Formula & Space group & Method & Result \\
\hline
GeSi2 & P3m1 & LAK & unit cell volume (6 atoms) 128.6 Å³; volume per atom 21.43 Å³ \\
delafossite CuAlO2 & R-3m & PBEsol+D3 & unit cell volume (hexagonal axes) 117.1 Å³; number of atoms in the cell 12 \\
RbCuCrF6 & I-4m2 & r²SCAN+U & unit cell volume (18 atoms) 255.4 Å³; volume per atom 14.19 Å³ \\
YBiMgSe4 & P2/m & r²SCAN+rVV10 & unit cell volume (Z = 1) 182.7 Å³; volume per atom 26.10 Å³ \\
ScO & P63/mmc & DFT (r2SCAN) & unit cell volume 44.20 Å³; number of atoms in the cell 4 \\
ScTaGa2As2 & F222 & DFT (PBEsol) & unit cell volume (Z = 4) 399.1 Å³ \\
CaFe2AmO6 & P21 & r²SCAN+U & unit cell volume (20 atoms) 231.0 Å³ \\
Y2TeSe & P4mm & MACE-MPA-0 (machine-learned potential) & unit cell volume 108.0 Å³; number of formula units Z 1 \\
Nb2RuCu & P4/mmm & MACE-MPA-0 (machine-learned potential) & unit cell volume 62.96 Å³; number of atoms in the cell 4 \\
In4PAs3 & Amm2 & PET-OMat-S (machine-learned potential) & unit cell volume 461.4 Å³; number of formula units Z 2 \\
Lu7GaW8O32 & C2 & r²SCAN+U & unit cell volume 1127 Å³; number of atoms in the cell 96 \\
Sc6CuTeSe & P-62m & DFT (r2SCAN) & unit cell volume (18 atoms) 376.3 Å³; volume per atom 20.91 Å³ \\